First-principles data

When a neutral P vacancy in GaP (R-3m) (28-atom cell, P-rich) is calculated with rSCAN (remark: doubtful: it includes the strain energy of another functional's geometry), the formation energy is 3.0 eV.
When neutral interstitial O in wurtzite aluminium nitride (P6₃mc) (48-atom supercell, elemental reference states) is calculated with PBEsol+D3(BJ) (remark: doubtful: it includes the strain energy of another functional's geometry), the formation energy is 1.1 eV.
We ran PBE on a neutral vacancy on the Cl sublattice in cubic caesium silver indium chloride (30-atom supercell, elemental reference states) (remark: doubtful: it includes the strain energy of another functional's geometry) and found that its formation energy is 2.3 eV.
We ran r²SCAN+D3(BJ) on a neutral vacancy on the Se sublattice (site 1 of 3) in Mo₂SSe₃ (P6̄m2) (36-atom supercell, elemental reference states) and found that its formation energy is 3.0 eV.